Within DFT (r2SCAN), the ordered Mg0.25Zn0.75F2(110) surface (space group Cm, monoclinic) (F-terminated, with F and Zn beneath, from the bulk band edges) is found to have a surface ionization energy of 8.4 eV.
A freestanding sheet of In3Ga3STe5 (space group Cm, monoclinic) (number of layers: 2) was studied in r2SCAN+D4 (remark: doubtful), where its surface ionization energy equals 5.2 eV.
the Cd2SnSiP4(110) surface (space group I-4, tetragonal) (CdSiP2-terminated, with P beneath, from the bulk band edges) was studied in hybrid DFT (HSE06), where its surface ionization energy equals 5.9 eV.
the Ba4FeTaO8(010) surface (space group Cmmm, orthorhombic) (Ba2O2-terminated, with FeTaO4 beneath, from the bulk band edges) was studied in r2SCAN+U, where its surface ionization energy equals 3.1 eV.
Within hybrid DFT (HSE06), the Y2CuFeO6(010) surface (space group P2_1/c, monoclinic) (terminated by 2 O, with Y beneath, from the bulk band edges) is found to have a surface ionization energy of 6.5 eV.
the Tb3GaO6(110) surface (space group Cmc2_1, orthorhombic) (O-terminated, with Tb beneath, from the bulk band edges) was studied in hybrid DFT (HSE06) (remark: 4f levels left out), where its surface ionization energy equals 6.2 eV.
the hexagonal perovskite Ba5Ta4O15(01-11) surface (Ba-terminated, with O beneath, from the bulk band edges) was studied in DFT (r2SCAN), where its surface ionization energy equals 4.9 eV.
the inverse spinel nickel gallate(001) surface (space group Imma, orthorhombic) (terminated by half a plane of Ga2O4, with Ga beneath, from the bulk band edges) was studied in hybrid DFT (HSE06), where its surface ionization energy equals 9.1 eV.
the NaSiSe2(100) surface (space group P-1, triclinic) was studied in r2SCAN+rVV10, where its surface ionization energy equals 4.5 eV.
the Ba2SiTe2S2(10-1) surface (space group P2_1/m, monoclinic) (Ba-terminated, with Te beneath, from the bulk band edges) was studied in hybrid DFT (HSE06), where its surface ionization energy equals 4.4 eV.
the YCu2O4(111) surface (space group C2/c, monoclinic) (O-terminated, with O and YO beneath, from the bulk band edges) was studied in DFT (r2SCAN), where its surface ionization energy equals 5.3 eV.
the sarcopside-type nickel phosphate(001) surface (Ni-terminated, with O beneath, from the bulk band edges) was studied in hybrid DFT (HSE06), where its surface ionization energy equals 7.1 eV.
Within HISS, the CsIF(101) surface (space group I4/mmm, tetragonal) (film 8.5 angstroms in thickness) is found to have a surface ionization energy of 5.5 eV.
The (101) surface of Sn3GeO5 (space group P21) was studied in DFT (r2SCAN), where its surface ionization energy equals 5.2 eV.
the KSc3O5(100) surface (space group C2/m, monoclinic) was studied in r2SCAN+rVV10, where its surface ionization energy equals 4.9 eV.
the Th2COTe(001) surface (space group I-4m2, tetragonal) was studied in r2SCAN+rVV10, where its surface ionization energy equals 5.3 eV.
Within DFT (PBEsol), the InGa2AsSb2(100) surface (space group Imm2, orthorhombic) (film 8.6 angstroms in thickness) is found to have a surface ionization energy of 4.8 eV.
Within DFT (r2SCAN), the LaAl3O6(10-1) surface (space group C2/c, monoclinic) (Al-terminated, with 2 O beneath, from the bulk band edges) is found to have a surface ionization energy of 7.0 eV.